First-principles data

YNi2Si (Pnma), neutral Si vacancy (VSi), Si-rich
functional: DFT-r2SCAN
unrelaxed formation energy: 3.78 eV

InGa2Sb3 (Cc), substitutional Sn impurity at the In site (SnIn)
functional: DFT-HSE06
transition level above valence band (+1/0): 0.64 eV
transition level below conduction band (+1/0): 0.00 eV

CsKLiI3 (Cmcm)
functional: r2SCAN+rVV10
nearest neighbours (Li–I): 2.74 Å
nearest neighbours (K–I): 3.35 Å
nearest neighbours (Cs–I): 3.86 Å

BaP15 (P-1), T/K = 600
functional: r2SCAN+rVV10
frequency below which heat is carried in 100 nm grains (50%): 53 cm-1
frequency below which heat is carried in 100 nm grains (90%): 181 cm-1

C14H16N6O4 (P21)
functional: r2SCAN+rVV10
electron density of states mass: 5.9 m_e
effective density of conduction states at 300 K: 3.6e+20 per cm³
distance to the next conduction band: 0.00 eV
hole mass: 3.3 m_e
hole density of states mass: 6.4 m_e
effective density of valence states at 300 K: 4.1e+20 per cm³

In5As2Sb3 (R3m)
functional: HISS
volume: 31.7 Å³ per atom

PtS2 (R-3m), Pt self-interstitial (Pt_i)
functional: r2SCAN+rVV10 with HSE06 band edges
transition level above valence band (-1/-2): 1.69 eV
transition level below conduction band (-1/-2): 0.07 eV

CdIn4As4Se (R3m)
functional: r2SCAN+rVV10
energy of formation: -0.42 eV per atom

MgSc7Cr8Te8O48 (P-1)
functional: r2SCAN+U
remark: the magnetic order is undecided
largest atomic moment: 2.41 μB
magnetisation: 0.16 T
size of the spin polarisation at Fermi level: 100 %
lead of parallel spins over the best other order: -4 meV per magnetic atom

Hf6Os7Al16 (Fm-3m)
functional: DFT-r2SCAN
volume: 15.9 Å³ per atom

Rb3Cu2MgCl9 (P-3m1)
functional: DFT-r2SCAN
cohesive energy: 3.19 eV/atom
density: 3.39 g/cm³

CuCdGaS3 (Cm)
functional: DFT-PBEsol
lowest optical phonon at the zone centre (negative if imaginary): 57.23 cm⁻¹

Ag2InGaO4 (P-6m2)
functional: r2SCAN+D3(BJ)
energy of formation: -1.30 eV per atom

La6Ni2Ru (P21/c)
functional: DFT-r2SCAN
quadrupole coupling size (Ru): 28.2 MHz
highest NQR line (Ru): 7.49 MHz

zircon-type TaBO4 (110) grown on monoclinic La2Si2O7 (001)
functional: r2SCAN+rVV10
work of separation: 1.25 J/m²
shortest distance across: 2.00 Å
interface dipole: 0.978 eV

Ba2RhPt (Amm2)
functional: DFT-r2SCAN
permittivity at 633 nm (ε1): 5.3
permittivity at 633 nm (ε2): 14

BiCd2PaO6 (R3)
functional: DFT-r2SCAN
electron density of states mass: 7.5 m_e
effective density of conduction states at 300 K: 5.1e+20 per cm³
distance to the next conduction band: 0.18 eV
hole mass: 1.9 m_e
hole density of states mass: 4.5 m_e
effective density of valence states at 300 K: 2.4e+20 per cm³

CoSn2V3(PO4)6 (P1)
functional: r2SCAN+U shifted to the HSE06 gap
calculated onset above band gap: 0.35 eV
onset of direct absorption at 10 per μm: 3.54 eV
direct absorption at 589 nm: 0.00 per μm
efficiency of an ideal solar cell 0.5 μm thick by direct absorption: 11.0 %

Sc3ZnO (Cmcm)
functional: DFT-r2SCAN
superconducting temperature at other mu star (0.10): 0.00 K
superconducting temperature at other mu star (0.16): 0.00 K

Y2PdSn3 (Cm)
functional: DFT-r2SCAN
elastic constant (C11): 117 GPa
elastic constant (C12): 72.6 GPa
elastic constant (C13): 39.5 GPa
elastic constant (C22): 114 GPa
elastic constant (C23): 66.6 GPa
elastic constant (C33): 118 GPa

RuRh6Pt5 (Immm), 99Ru Mössbauer spectrum
functional: DFT-r2SCAN
isomer shift against Ru metal (Ru): -0.16 mm/s
quadrupole coupling (Ru): 0.02 mm/s

HfCuSi (Pnma), (013) slab
functional: DFT-r2SCAN
surface energy: 2.07 J/m²

Hg2Zn3Se4Te (R3m), at 2 GPa
functional: BEEF-vdW
lowest optical phonon at the zone centre (negative if imaginary): 11.18 cm⁻¹

ScNi2 (Fd-3m)
functional: DFT-r2SCAN
rms displacement along one axis at 0 K (Sc): 0.048 Å
rms displacement along one axis at 0 K (Ni): 0.042 Å

Y2Sc2C (P-3m1)
functional: DFT-r2SCAN
calculated band gap: 0.00 eV

Cd2ZnTe3 (Cc), Te vacancy (VTe), Wyckoff position 4a (0.14, 0.08, 0.38)
functional: DD-RSH-CAM
remark: further charges may be stable
transition level above valence band (+2/0): 0.99 eV
transition level below conduction band (+2/0): 1.19 eV
transition level above valence band (0/-2): 1.77 eV
transition level below conduction band (0/-2): 0.41 eV

Nb3Rh (Pm-3n), (110) slab, terminated by Nb over Rh
functional: DFT-r2SCAN
work function: 3.69 eV

Zr2Ni2Si3 (Cmcm)
functional: DFT-r2SCAN
states at the Fermi level per eV per atom of its element (Zr 4d): 0.56
states at the Fermi level per eV per atom of its element (Ni 3d): 0.43
states at the Fermi level per eV per atom of its element (Si 3p): 0.12

Au2SnBi (Pmmn)
functional: r2SCAN+rVV10
electrons per atom (filled shells, Au 5d): 9.6
band centre from the Fermi level (filled shells, Au 5d): -5.06 eV
electrons per atom (filled shells, Sn 5s): 1.7
band centre from the Fermi level (filled shells, Sn 5s): -7.22 eV
electrons per atom (filled shells, Sn 5p): 2.6
band centre from the Fermi level (filled shells, Sn 5p): -3.55 eV

FeIr2Rh (Pmm2), (110) slab, 6.5 Å thick film
functional: DFT-r2SCAN
remark: not the ground state
work function: 5.21 eV

non-crystalline Te0.7Si0.17Se0.13
functional: r2SCAN+rVV10
remark: a learned potential made the glass
density: 4.90 g/cm³

Ca2ZnAl (P4/mmm)
functional: DFT-r2SCAN
states at the Fermi level: 0.53 per eV per atom